Simulation summary

NbW (space group Cmmm), under 7.5 GPa; r²SCAN; distance from niobium to the furthest atom in its first coordination sphere 2.768 Å; volumetric strain -2.864 %